Simulation summary

We ran DFT (PBEsol) on In₄Fe₃RuGa₄ (Imm2) (remark: doubtful: the cell and its end members may not have kept one structure) and found that its InRuGa–InFeGa mixing energy (Cmcm endmembers as reference) is 30.48 meV per atom.